formula  space group  method  result
hexagonal Ba5Ru2O10  No. 194  DFT (r2SCAN)  unit cell volume 552.2 Å³; number of formula units Z 2; volume per atom 16.24 Å³
rhombohedral CsRuO3  No. 166  DFT (PBEsol)  unit cell volume (hexagonal axes) 499.8 Å³; number of formula units Z 6; volume per atom 16.66 Å³
hexagonal K2Nb3Tc3Se6  No. 174  DFT (r2SCAN)  unit cell volume (14 atoms) 331.7 Å³; volume per atom 23.69 Å³
Pb2Zr2SSe5  Amm2  DFT (PBE)  unit cell volume 637.1 Å³; number of formula units Z 2; volume per atom 31.86 Å³
Mo6ZnSi  Pm-3  DFT (r2SCAN)  unit cell volume 117.9 Å³; number of atoms in the cell 8
trigonal YFeI  No. 164  vdW-DF2  unit cell volume 170.9 Å³; number of atoms in the cell 6
orthorhombic HfZr5Al2N2  No. 38  DFT (r2SCAN)  unit cell volume (20 atoms) 347.1 Å³; volume per atom 17.36 Å³
trigonal SnSi2CGe2  No. 156  DFT (r2SCAN)  unit cell volume 116.8 Å³; number of formula units Z 1
monoclinic Al  No. 6  DFT (r2SCAN)  unit cell volume (77 atoms) 1378 Å³
CuHfO3  R-3  DFT (r2SCAN)  unit cell volume (hexagonal axes) 339.0 Å³; number of formula units Z 6
tetragonal Li2TlI3  No. 115  DFT (r2SCAN)  unit cell volume (Z = 1) 208.0 Å³
monoclinic Ag4PbGeSe2Te4  No. 8  DFT (r2SCAN)  unit cell volume 700.6 Å³; number of atoms in the cell 24
tetragonal KBaNbMoO6  No. 98  DFT (r2SCAN)  unit cell volume (Z = 8) 1046 Å³
triclinic Al4TeS5  No. 1  DFT (PBEsol)  unit cell volume (10 atoms) 227.0 Å³
monoclinic Ca2Pt2SiGe  No. 4  DFT (PBEsol)  unit cell volume 258.2 Å³; number of formula units Z 2
monoclinic La2Sc3Rh2  No. 12  DFT (r2SCAN)  unit cell volume 342.4 Å³; number of atoms in the cell 14
tetragonal LiAgSe  No. 129  DFT (r2SCAN)  unit cell volume 117.7 Å³; number of atoms in the cell 6; volume per atom 19.61 Å³
tetragonal YInGaN3  No. 107  PET-OMat-S (machine-learned potential)  unit cell volume (Z = 2) 154.0 Å³; volume per atom 12.84 Å³
monoclinic CdCu2SnTe3Se  No. 8  DFT (r2SCAN)  unit cell volume (16 atoms) 460.1 Å³
HRhO2  Pmn21  DFT (LDA)  unit cell volume 71.22 Å³; number of formula units Z 2
trigonal Ca2AsCl  No. 156  DFT (PBEsol)  unit cell volume (4 atoms) 116.4 Å³; volume per atom 29.11 Å³
NaSrSb  P-62m  r2SCAN+rVV10  unit cell volume (Z = 3) 283.1 Å³
monoclinic Cu2Ga4P2Se3S  No. 5  r2SCAN+D3(BJ)-ATM  unit cell volume 491.6 Å³; number of atoms in the cell 24
KNaZnO2  C2/c  DFT (r2SCAN)  unit cell volume 298.6 Å³; number of atoms in the cell 20